formula	symmetry	case	method	result
Ag₃NpSe₄	C2/m	-	r²SCAN	m(Np) 3.09 μB
Al₂AuSc	Cmcm	-	r²SCAN	partial DOS of Sc 3d states at E_F per eV and Sc atom 0.69; partial DOS of Au 5d states at E_F per eV and Au atom 0.064; partial DOS of Al 3p states at E_F per eV and Al atom 0.17
AgBr₈Ga₂	C2/m	-	r²SCAN+rVV10	electron effective mass along [010] 24 m₀; electron mass 8° off the a-axis 40 m₀
(010)-oriented CoHf₂Si₂ surface	C2/m	7.7 Å film	PBEsol	surface energy 2.71 J m⁻²